Computed values

compound; space group; functional; result
tetragonal MgRuSi; #129; r2SCAN; "CIELAB lightness 77; CIELAB a* (+ red, − green) -2; CIELAB yellow-blue coordinate b* 7; chroma in the CIE L*a*b* colour space 7"
monoclinic Y6GeAs2Te3; #12; r²SCAN+rVV10; "CIELAB lightness 62; CIELAB a* (+ red, − green) 0.00; CIELAB yellow-blue coordinate b* -1; chroma in the CIE L*a*b* colour space 1"
tetragonal La4SnSb2; #122; r²SCAN+rVV10; "CIELAB lightness 67; CIELAB a* (+ red, − green) -2; CIELAB yellow-blue coordinate b* -6; chroma in the CIE L*a*b* colour space 6"
tetragonal BaIrIn3; #107; r2SCAN; "CIELAB lightness 76; CIELAB a* (+ red, − green) 5; CIELAB yellow-blue coordinate b* 10; chroma in the CIE L*a*b* colour space 11"
ZrWIr6; P-6m2; r2SCAN; "CIELAB lightness 81; CIELAB a* (+ red, − green) 0.00; CIELAB yellow-blue coordinate b* -2; chroma in the CIE L*a*b* colour space 2"
monoclinic Sr2Pd2Pb; #15; r2SCAN; "CIELAB lightness 77; CIELAB a* (+ red, − green) -1; CIELAB yellow-blue coordinate b* 7; chroma in the CIE L*a*b* colour space 7"
cubic Fe3Ni; #223; r2SCAN; "CIELAB lightness 82; CIELAB a* (+ red, − green) 1; CIELAB yellow-blue coordinate b* 1; chroma in the CIE L*a*b* colour space 1"
orthorhombic Pd2AgAu5; #55; r2SCAN; "CIELAB lightness 78; CIELAB a* (+ red, − green) 7; CIELAB yellow-blue coordinate b* 1; chroma in the CIE L*a*b* colour space 7"
orthorhombic V4Cr3Ni; #47; r2SCAN; "CIELAB lightness 78; CIELAB a* (+ red, − green) 0.00; CIELAB yellow-blue coordinate b* -5; chroma in the CIE L*a*b* colour space 5"
Li2As; P-62c; r2SCAN; "CIELAB lightness 62; CIELAB a* (+ red, − green) -3; CIELAB yellow-blue coordinate b* -9; chroma in the CIE L*a*b* colour space 10"
trigonal Ba3LaBi2O9; #164; r2SCAN; "CIELAB lightness 49; CIELAB a* (+ red, − green) -8; CIELAB yellow-blue coordinate b* 4; chroma in the CIE L*a*b* colour space 9"
CaCePt4; F-43m; r2SCAN; "CIELAB lightness 79; CIELAB a* (+ red, − green) 3"